Task: estimate the learned potential, on a structure that it relaxed and DFT didn't result for the (101) surface of orthorhombic TiNiSi (space group Pnma).
Answer: adsorption energy of C by a learned potential, which relaxed the structure 1.53 eV, adsorption energy of O by a learned potential, which relaxed the structure -2.22 eV and adsorption energy of C less that of O by a learned potential, which relaxed the structure 3.75 eV

Task: estimate the learned potential, on a structure that it relaxed and DFT didn't result for Cu3Ni2Y(10-10) (space group P6/mmm, No. 191).
Answer: adsorption energy of C by a learned potential, which relaxed the structure 2.29 eV, adsorption energy of O by a learned potential, which relaxed the structure -2.24 eV and adsorption energy of C less that of O by a learned potential, which relaxed the structure 4.53 eV